Simulation summary

## Cu2HfO3 (P63/mcm)
r2SCAN+U results
compression modulus: 120 GPa

## ScGe3O6H3 (#160)
TPSS results
remark: doubtful: it includes the strain energy of another functional's geometry
E_f: -1.4 eV atom⁻¹

## BaAg2SiTe3Se (P1)
r2SCAN+rVV10 results
C11: 49.7 GPa
C12: 29.1 GPa
C13: 23.6 GPa
C22: 43.9 GPa
C23: 25.9 GPa
C33: 66.6 GPa

## Ag2InSbS4 (#31)
r2SCAN+rVV10 shifted to the HSE06 gap results
refractive index along the a axis at 589 nm: 3.92
n (E ∥ b, λ = 589 nm): 2.75
refractive index nc at 589 nm: 2.88

## CaPbCdO2Cl2 (Cm)
r2SCAN meta-GGA results
⟨dNN⟩ (Ca site, 3-fold coordination): 2.295 Å

## rock-salt CaS (Fm-3m), Na on Ca's site, in the growth that favours it most
r2SCAN with HSE06 band edges results
remark: further charges may be stable
defect formation energy E^f for a mid-gap Fermi level: -0.24 eV

## Ni2Ta9Se6 (P-62m)
r2SCAN meta-GGA results
volume: 19 Å^3/atom

## CuCdAlS3 (#8), at 300 K
r2SCAN meta-GGA results
lattice thermal conductivity along the a axis within a single 100 nm grain: 2.0 W/(m·K)
lattice contribution to the thermal conductivity along b within one grain of size 100 nm: 3.8 W/(m·K)
lattice thermal conductivity κL of an individual 100 nm crystallite along the c axis: 1.9 W/(m·K)

## CaSe2 (#140), at 600 K
r2SCAN meta-GGA results
lattice component of thermal conductivity (κl): 1.6 W/(m·K)
κ_lat without phonon-isotope scattering: 1.6 W/(m·K)
κph with boundary scattering for 100 nm grains: 1.4 W/(m·K)
lattice thermal diffusivity αL: 0.97 mm²/s
CV: 1.67 MJ/(m³ K)
heat-capacity-weighted anharmonic linewidth (% of frequency): 5.3

## Na4US5 (I4/m)
r2SCAN shifted to the HSE06 gap + spin-orbit coupling results
calculated absorption onset relative to the band gap: 0.14 eV
photon energy hν at the 10 per micron onset of direct absorption: 2.07 eV
α_direct at λ = 589 nm: 12 per μm
ideal solar cell efficiency for a 0.5 μm thick absorber with direct absorption only: 21.0 %

## P4/nmm InBi(102) on Fm-3m Ba2MgWO6(111)
r2SCAN+rVV10 results
remark: this method failed a lab check: work of separation
work of separation (WoS): 0.62 J m⁻²

## Cu2WO4 (#2), free holes
r2SCAN + spin-orbit coupling results
remark: The undoped crystal's own electrons and holes change the coefficient by 10 μV/K or more up to 10¹⁹ per cm³ at 900 K, and the second set's often at heavier doping and lower temperature too. Those values, of which some even have their sign reversed, hang on the gap, and on giving electrons and holes the same relaxation time. r2SCAN usually makes a gap too narrow. HSE06 gives these bands a gap of 2.29 eV; The holes are so heavy that they may hop rather than move in bands, which the calculation assumes
thermopower at 600 K for a doping level of 1e+18 cm⁻³: 770 uV/K
thermopower at 600 K for a doping level of 1e+19 cm⁻³: 572 uV/K
thermopower at 600 K for a doping level of 1e+20 cm⁻³: 374 uV/K
thermopower at 600 K for a doping level of 1e+21 cm⁻³: 173 uV/K

## NaCuGa2O4 (#187)
MACE-MPA-0 (machine-learned potential) results
volume: 12 Å^3/atom

## ZrW2O8 (P213)
r2SCAN meta-GGA results
electric field gradient Vzz at Zr: 2.80 ×10²¹ V/m²
zirconium electric field gradient (EFG) asymmetry parameter: 0.00
abs(CQ) for Zr: 11.9 MHz
highest zero-field quadrupole resonance frequency of the Zr nuclei: 3.58 MHz

## BaCuGe (#194)
DFT (PBEsol) results
lowest Γ-point phonon frequency excluding acoustic modes (imaginary reported as negative): 58.19 cm⁻¹
e-ph resistivity at 300 K (I ∥ ab): 26.13 uOhm cm
c-axis electron-phonon resistivity at 300 K: 111.5 uOhm cm
λ: 0.529
electron mean free path at 300 K: 4.201 nm

## beta-Si3N4
r2SCAN meta-GGA results
orientation-averaged linear expansion coefficient α(300 K): 1.1 10⁻⁶/K
mean αL (300–1000 K): 2.6 10⁻⁶/K
mean linear CTE at 300 K (full QHA): 1.1 10⁻⁶/K
Gruneisen constant at 300 K: 0.40
thermal pressure coefficient at 300 K: 0.84 MPa/K
ZPE-induced relative change in equilibrium volume: 0.70 % of volume
measured: linear thermal expansion coefficient = 3 10⁻⁶/K (β, ceramic, hot-pressed), Grüneisen parameter = 0.63 (β, high temperature)

## Mn15O28 (P-1)
r2SCAN+U results
m*h (9° off [10−1]): 5.0 mₑ
effective hole mass along a direction 2 degrees from the crystallographic b axis: 12 mₑ

## Ta2IrO6 (P-3m1)
DFT-LDA results
E_f: -2.4 eV atom⁻¹

## SrCaMgAsP (#36)
r2SCAN+rVV10 results
effective hole mass along the crystallographic c axis: 0.22 mₑ
hole effective mass along [010]: 0.88 mₑ
a-axis hole effective mass: 1.4 mₑ

## C9H6Cl4N4O2 (#2)
r2SCAN+rVV10 shifted to the HSE06 gap results
refractive index n (λ → ∞): 1.91
electronic contribution to the dielectric constant: 3.65
589 nm refractive index: 1.67
birefringence Δn at long wavelengths: 0.548
birefringence Δn at 589 nm: 0.607
photon energy hν at the 1 per micron onset of direct absorption: 1.90 eV

## YTiNO2 (#24)
MACE-MPA-0 (machine-learned potential) results
lowest Γ-point phonon frequency excluding acoustic modes (imaginary reported as negative): 37.25 cm⁻¹

## SrSiV2O8 (P-3), (10-10) surface, 9.2 Å film
DFT (PBEsol) results
calculated direct band gap: 2.782 eV

## TiCr3Ge2C2 (#156)
DFT (PBEsol) results
volume: 11 Å^3/atom

## LaCuNiGe2 (I-4m2), (100) surface, 4.2 Å film
r2SCAN meta-GGA results
remark: doubtful
average DOS within approximately ±0.2 eV of the Fermi level: 0.710 states/eV per atom